First-principles data

MgLu (R-3m); rev-vdW-DF2; cell volume V (hexagonal axes, 6 atoms): 151.8 Å³
Ca2LaN2 (P-3m1); r2SCAN; cell volume (Z = 1): 111.2 Å³
ZrTiSe6 (P-1); HSE06+D3(BJ); volume of the conventional unit cell: 340.7 Å³; number of formula units Z: 2
Bi2SeS2 (Immm); r²SCAN+rVV10; unit-cell volume: 294.6 Å³; number of atoms in the cell: 10
TlInSeBr6 (I-4); PBEsol; conventional cell volume (18 atoms): 532.7 Å³
CdHgZn2S4 (I-4); Stillinger-Weber (force field); conventional cell volume: 356.5 Å³; number of atoms in the cell: 16
Sc3TeS (Pnma); r2SCAN; cell volume (Z = 4): 418.2 Å³
Ba2Pt2Pd2Sb3 (I-4m2); HSE06; unit-cell volume: 458.7 Å³; number of atoms in the cell: 18
Ba2CaIrO6 (Fm-3m); r2SCAN; cell volume V: 586.0 Å³; number of formula units Z: 4
Ca2MgIn3Zn6 (I4mm); PBEsol; unit-cell volume: 489.0 Å³; number of formula units Z: 2
NbCo2Ru (P4/mmm); r²SCAN+rVV10; cell volume (Z = 1): 50.86 Å³
CsTiSSe (Pmm2); PET-OMat-S (machine-learned potential); conventional cell volume (4 atoms): 138.5 Å³
Li5Cu(CN)6 (P31m); r2SCAN; unit cell volume (Z = 1): 237.6 Å³; volume per atom: 13.20 Å³
Ga3AlBSb5 (Imm2); vdW-DF-cx; volume of the unit cell: 544.6 Å³; number of formula units Z: 2
ScOs2 (Fd-3m); MACE-MPA-0 (machine-learned potential); unit cell volume (Z = 8): 404.5 Å³
wurtzite MgTe; PBE; cell volume (Z = 2): 137.7 Å³; volume per atom: 34.42 Å³